Rb2HgPdF6 (space group Fm-3m) / r2SCAN / convex hull distance ΔE_hull 18 meV/atom / atomisation energy per atom 3.27 eV/atom / ρ 5.68 g/cm^3 / formation energy E_f calculated with spin–orbit coupling (SOC) -2.135 eV/atom
ordered Mg0.5Zn0.5Sb2 (space group Pc) / r2SCAN / shear modulus of elasticity 18 GPa / Young modulus 47 GPa
ordered Ba0.75Sr0.25O (space group Pm-3m) / optB88-vdW / cell volume per atom 21 Å^3/atom
BaIn2Sb (space group P4mm) / r²SCAN+rVV10 / ⟨V_Bader⟩(Ba) 29.2 Å^3 / ⟨V_Bader⟩(In) 31.2 Å^3 / ⟨V_Bader⟩(Sb) 41.0 Å^3
Ca3VN3 (space group Cmcm) / r2SCAN / wavenumber of the most intense Raman band 776 cm^-1 / area percentage of the strongest Raman peak 42 / Raman efficiency (strongest line) 1500 ×10⁻⁹ per cm per sr / Raman efficiency (total) 3700 ×10⁻⁹ per cm per sr / average electronic contribution to the dielectric constant 7.39
Rb2Np3Te6 (space group C2/m) / r2SCAN / smallest supercell area lattice-matched to diamond(001) within 2% 196 Å²
MnH2Te2 (space group C2/m) / r²SCAN+rVV10 / absorption cross section per unit volume of a small sphere in water from 400 to 700 nm 20 μm²/μm³ / absorption cross section per unit volume of a small sphere in water from 700 to 1350 nm 8.2 μm²/μm³
LiScHfO4 (space group Imma) / r²SCAN shifted to the HSE06 gap / static refractive index n(0) 1.88 / optical dielectric constant 3.54 / refractive index at a wavelength of 589 nm 1.91 / optical birefringence (λ → ∞) 0.029 / birefringence value (Δn) at λ = 589 nm 0.030 / V-number 43